Computed values

2H-silicon, p-type carriers by PBEsol on HSE06 bands + SOC → charge-carrier drift mobility μ at a temperature of 300 K 1300 cm²/Vs, density-of-states-weighted mobility at room temperature 390 cm²/Vs, diffusivity D (T = 300 K) 34 cm²/s, carrier momentum relaxation time τ_m at room temperature 330 fs, percent of resistivity from LA and TA phonons (rounded to the nearest 5%) 35, conductivity mass (300 K) 0.44 m₀
Pd5PbAs in P4/mmm, -2.4% biaxial strain in the (001) plane by r2SCAN+rVV10 (remark: doubtful) → electronic DOS in a window of about ±0.2 eV centered on the Fermi energy 0.329 states/eV per atom, energy relative to the unstrained structure 12.90 meV per atom
monoclinic Ag1 Na2 O6 Ta1 Zn2 in No. 12, (131)-oriented surface by r2SCAN meta-GGA → E_surf 0.71 J/m^2
ZrSnSe4, sheet, -1% biaxial strain in its plane by r2SCAN meta-GGA → E_vac − E_F 6.11 eV
rock-salt KBr in Fm-3m by r2SCAN+rVV10 → lattice vibrational free energy at 50 K 16 meV per atom, lattice vibrational free energy at 100 K 8 meV per atom, lattice vibrational free energy at 200 K -22 meV per atom, lattice vibrational free energy at 298 K -65 meV per atom, lattice vibrational free energy at 600 K -240 meV per atom, lattice vibrational free energy at 1000 K -533 meV per atom
monoclinic Cr1 Mg2 O6 Ta1 in No. 11 by HSE06 hybrid DFT → ε_∞ 4.32, optical index n 2.08, optical birefringence 0.025, sub-gap reflectivity R 0.123, electronic part of the polarisability (α_el) 12.8 Å³ per formula unit
CaZn3Ge2 in C2/m by r2SCAN meta-GGA → elastic stiffness constant C44 18.0 GPa, elastic stiffness constant C55 22.7 GPa, elastic stiffness constant C66 9.2 GPa, elastic stiffness constant C15 -5.0 GPa, elastic stiffness constant C25 -8.2 GPa, elastic stiffness constant C35 1.6 GPa
K2LiSnF6 in R-3m by r2SCAN meta-GGA → formation enthalpy -2.87 eV per atom
monoclinic Bi1 Mg1 Sn2 in No. 11 by r2SCAN+rVV10 → per-atom electron population of the occupied Sn(5s) states 1.6, normalized first moment of the occupied Sn 5s projected density of states about E_F -6.93 eV, per-atom electron population of the occupied Sn(5p) states 2.5, per-atom electron population of the occupied Bi(6s) states 1.9, normalized first moment of the occupied Bi 6s projected density of states about E_F -11.04 eV, per-atom electron population of the occupied Bi(6p) states 4.0
a-Al0.47Si0.33Sr0.2O1.56 by r2SCAN+rVV10 (remark: a learned potential made the glass) → mass density ρ_m 3.028 g/cm^3, E 79.334 GPa, mean number of nearest neighbours around a cation 4.610, average bond length 1.970 angstrom, formation energy relative to the pure elements -3.185 eV per atom
monoclinic As2 Cl1 Ga2 H2 I1 in No. 6 by HSE06+D3 → magnetic moment 0.00 μB/atom
a-Al0.6Zn0.27P0.13O1.49 by r2SCAN meta-GGA (remark: a learned potential made the glass) → static k value 7.621
Sr2CdO2Br2 in C2/m by WC → V/N 22.7 A^3/atom
cubic Ti2 V1 in No. 227 by MACE-MPA-0 (machine-learned potential) → min. optical phonon freq. at Γ (imag. as negative) -128.9 1/cm
tetragonal Ag2 Al2 La1 in No. 139, +3% uniaxial strain along [110] by DFT-LDA → electronic DOS in a window of about ±0.2 eV centered on the Fermi energy 0.595 states/eV per atom, energy relative to the unstrained structure 3.605 meV per atom, uniaxial stress σ (positive in tension) 1.889 GPa
Al(OH)3 in P212121 by r2SCAN meta-GGA → effective mass of holes in the a direction 4.2 m₀, hole effective mass along [010] 17 m₀, effective mass of holes in the c direction 20 m₀
hexagonal Al1 La1 Mg1 in No. 194 by r2SCAN meta-GGA → Mg quadrupolar coupling constant C_Q (absolute value) 0.830 MHz, frequency of the uppermost Mg NQR line 0.249 MHz, principal EFG component V_zz at the Al site -1.32 ×10²¹ V/m², quadrupole asymmetry parameter for aluminum 0.00, Al quadrupolar coupling constant C_Q (absolute value) 4.68 MHz, frequency of the uppermost Al NQR line 1.41 MHz
tetragonal Ag2 Cd1 Ge1 S4 in No. 121 by GW (G₀W₀@r2SCAN) → quasiparticle weight at the valence band maximum 0.75, Z factor at the conduction band edge 0.79
tetragonal As1 Be2 P1 Sr1 in No. 107 by r2SCAN meta-GGA → direction-averaged hole mass m_h (harmonic mean) 0.233 m₀
trigonal Mo3 Nb1 Se6 Te2 in No. 156, neutral interstitial selenium (Se_i), 36-atom cell, from the pure elements by r2SCAN+rVV10 → formation energy E_f 1.27 eV
monoclinic S5 Se1 Sr6 in No. 12, substitutional fluorine impurity at the sulfur site (FS), site 4h at 0 0.17 0.5 by r2SCAN+rVV10 with HSE06 band edges → trap level E_t − E_v (+/0) 3.24 eV, trap depth E_c − E_t (+/0) 0.12 eV
Cm(OH)2Br in P21/m by r2SCAN meta-GGA → DOS effective mass m_d* of the conduction band 26 m₀, conduction band effective density of states N_c at room temperature 3.3e+21 cm⁻³, spacing of the two lowest conduction bands in the spin channel of the CBM 0.00 eV, hole eff. mass 2.0 m₀, DOS effective mass m*_DOS (holes) 3.6 m₀, effective density of states for holes at room temperature 1.7e+20 cm⁻³
tetragonal Ba4 O1 P2 in No. 139, (101)-oriented surface, terminated by half a layer of BaO over Ba by r2SCAN+rVV10 → directionally averaged tensile surface stress 0.5 N/m
Na2Mn2PaSe6 in C2/m by HSE06 hybrid DFT → calculated E_g (one spin channel) 2.81 eV